Calculated properties

Zn5SSe3Te (Imm2) by PET-OMat-S (machine-learned potential) -> cell volume 480.8 Å³, number of formula units Z 2, volume per atom 24.04 Å³
V2Re2OsSi (Cmmm) by r²SCAN -> unit-cell volume (12 atoms) 160.8 Å³
ReAl2Sn (P21/c) by r²SCAN -> volume of the unit cell (Z = 4) 317.9 Å³
cadmium chromium selenide spinel by BLYP -> volume of the unit cell (56 atoms) 1357 Å³
SnGe2As3 (P-3m1) by optB86b-vdW -> volume of the unit cell 126.4 Å³, number of formula units Z 1
ScZn2In (Ama2) by r²SCAN -> cell volume V 294.9 Å³, number of atoms in the cell 16
Ru2NiGa3 (P4/mmm) by OFR2 -> unit cell volume (6 atoms) 77.26 Å³
Y6Zr3W3N16 (Pm) by r²SCAN -> unit cell volume (28 atoms) 422.0 Å³
In2GaAs3 (P3m1) by GFN1-xTB (tight binding) -> unit cell volume (12 atoms) 313.2 Å³, volume per atom 26.10 Å³
U3As4 (I-43d) by r²SCAN -> unit-cell volume (Z = 4) 635.2 Å³
Cd2CuC10N4O8H14Cl4 (P-1) by HSE -> cell volume (Z = 1) 562.8 Å³
ordered PbS0.2Se0.4Te0.4 (I4mm) by r2SCAN+SOC -> unit cell volume 632.4 Å³, number of atoms in the cell 20
Mn4Ir2TlTe2 (I4/mmm) by r²SCAN -> cell volume V 385.9 Å³, number of atoms in the cell 18, volume per atom 21.44 Å³
In4Ga2ScAlN8 (C2) by PET-MAD-S 1.6 (machine-learned potential) -> unit-cell volume 435.9 Å³, number of formula units Z 2
Mg2SnGeAs4 (I-4) by SCAN+rVV10 -> volume of the conventional unit cell 414.8 Å³, number of atoms in the cell 16
Cu3VSe2Te2 (I-4m2) by r²SCAN -> unit-cell volume 758.1 Å³, number of formula units Z 4
ordered HgS0.8Se0.2 (R3m) by MACE-MPA-0 (machine-learned potential) -> cell volume V (hexagonal axes, 30 atoms) 836.6 Å³
Pb2LaVO6 (Pmm2) by GGA-PBE -> cell volume (10 atoms) 176.2 Å³
Ni2PtSi (Pmm2) by GGA-PBE -> unit cell volume (Z = 1) 49.05 Å³, volume per atom 12.26 Å³
Ca2BeCrN4 (I-4) by r²SCAN -> unit cell volume 190.7 Å³, number of formula units Z 2
KTlCN2 (Cm) by r²SCAN -> unit cell volume (10 atoms) 187.9 Å³, volume per atom 18.79 Å³
Y6SeS5 (C2/m) by r²SCAN -> volume of the conventional unit cell (24 atoms) 518.6 Å³
NbMo3S2Se6 (P-6m2) by rev-vdW-DF2 -> cell volume V (12 atoms) 242.0 Å³, volume per atom 20.17 Å³
Cd3Se2S (Cmc21) by MACE-MPA-0 (machine-learned potential) -> volume of the unit cell 693.4 Å³, number of atoms in the cell 24